Simulation summary

Sr2CuMnO3S [P4/nmm]
functional: r²SCAN, with independent particles
film k at 248 nm: 0.91
optical constant n of the film at a wavelength of 248 nm: 2.33